Computed values

Crystal  Symmetry  Case  Functional  Result
cubic Cs2AgAu  Fm-3m  element: Ag  r²SCAN+rVV10, harmonic  band-edge frequency ratio f_upper/f_lower of the first phononic bandgap calculated with r2SCAN (1 if no gap exists) 1; zero-point energy EZP from r2SCAN phonons 8.8 meV per atom; r²SCAN-calculated S_vib at 298 K 256.4 J/(mol K); average vibrational frequency of Ag (r2SCAN) 47 cm^-1; ⟨F⟩_Ag (r²SCAN) 16 N/m; r2SCAN rms vibrational amplitude of Ag per Cartesian direction at 0 K 0.0638 Å
Be7SiN6  Pmm2  -  r²SCAN, harmonic  band-edge frequency ratio f_upper/f_lower of the first phononic bandgap calculated with r2SCAN (1 if no gap exists) 1; zero-point energy EZP from r2SCAN phonons 117.6 meV per atom; r²SCAN-calculated S_vib at 298 K 95 J/(mol K)
orthorhombic LaMg3Ir  Pnma  -  r²SCAN+rVV10, harmonic  band-edge frequency ratio f_upper/f_lower of the first phononic bandgap calculated with r2SCAN (1 if no gap exists) 1; zero-point energy EZP from r2SCAN phonons 30.7 meV per atom; r²SCAN-calculated S_vib at 298 K 175.5 J/(mol K)
monoclinic Sc5N4  C2/m  -  r²SCAN, harmonic  band-edge frequency ratio f_upper/f_lower of the first phononic bandgap calculated with r2SCAN (1 if no gap exists) 1; zero-point energy EZP from r2SCAN phonons 67.1 meV per atom; r²SCAN-calculated S_vib at 298 K 144.0 J/(mol K)